We ran r²SCAN+SOC on CuGa2Sc [Cmcm, No. 63] and found that its unit cell volume (16 atoms) is 253.8 Å³.

When Ga2InScSe6 [Imm2, No. 44] is calculated with HSE06, the unit cell volume (Z = 4) is 1009 Å³.

When HfN4NbTa2 [P3m1, No. 156] is calculated with PBEsol, the unit cell volume (8 atoms) is 85.18 Å³.

When Cl2IRb [P6_3/mmc, No. 194] is calculated with r²SCAN, the unit cell volume is 376.4 Å³ and the number of atoms in the cell is 8.

We ran SOGGA11-X on cubic CaO3Si perovskite and found that its unit cell volume (5 atoms) is 45.73 Å³ and its volume per atom is 9.145 Å³.

When N3OSc2Ti2 [R-3m, No. 166] is calculated with r²SCAN, the unit cell volume (hexagonal axes) is 247.2 Å³ and the number of formula units Z is 3.

We ran r²SCAN on CsLiMoO4 [F-43m] and found that its unit cell volume (28 atoms) is 595.8 Å³.

When CdCl4Na2 [Cmmm, No. 65] is calculated with r²SCAN, the unit cell volume (14 atoms) is 350.0 Å³.

We ran BLYP+D3 on S2Se3Zn5 [R3m, No. 160] and found that its unit cell volume (hexagonal axes) is 642.2 Å³ and its number of formula units Z is 3.

We ran HSE06 on Pb4S2SeTe [I-42m] and found that its unit cell volume is 635.6 Å³ and its number of formula units Z is 2.

When CuRhTaZn [I-4m2, No. 119] is calculated with SevenNet-l3i5 (machine-learned potential), the unit cell volume (8 atoms) is 115.5 Å³.

We ran rev-vdW-DF2 on SnPb4SSe4 [I4mm] and found that its unit cell volume is 568.0 Å³ and its number of atoms in the cell is 20.

When C8H8ClIO [P2_1/c, No. 14] is calculated with r²SCAN+rVV10, the unit cell volume (Z = 4) is 858.8 Å³.

When O7Ru2W [P2_1, No. 4] is calculated with r²SCAN+rVV10, the unit cell volume (80 atoms) is 876.0 Å³ and the volume per atom is 10.95 Å³.

We ran LDA on O2Ti [I-42d, No. 122] and found that its unit cell volume is 283.1 Å³ and its number of formula units Z is 4.

We ran SevenNet-l3i5 (machine-learned potential) on CrMo3C2N2 [P-6m2] and found that its unit cell volume is 79.14 Å³ and its number of atoms in the cell is 8.

When Be2Mg2Se3S [Cm] is calculated with PET-MAD-S 1.6+D3(BJ) (machine-learned potential), the unit cell volume (16 atoms) is 323.0 Å³.

We ran r²SCAN on rutile SnO2 [P42/mnm] and found that its unit cell volume is 72.87 Å³ and its number of formula units Z is 2.

We ran r²SCAN on Rh3Sn [I4/mmm, No. 139] and found that its unit cell volume is 121.0 Å³ and its number of formula units Z is 2.

We ran r²SCAN+U on KAgV2O6 [C2/c] and found that its unit cell volume (40 atoms) is 602.0 Å³.

When Co8Fe2Ni5Pd [Cm, No. 8] is calculated with r²SCAN, the unit cell volume is 355.8 Å³ and the number of formula units Z is 2.

When Sb4Sc3Sr3 [P4/m, No. 83] is calculated with r²SCAN, the unit cell volume (Z = 2) is 622.6 Å³.

We ran LDA on ordered In0.25Al0.75As [R3m, No. 160] and found that its unit cell volume (hexagonal axes) is 565.5 Å³ and its number of atoms in the cell is 24.

We ran r²SCAN on YbGeF7 [P21] and found that its unit cell volume is 234.0 Å³, its number of formula units Z is 2 and its volume per atom is 13.00 Å³.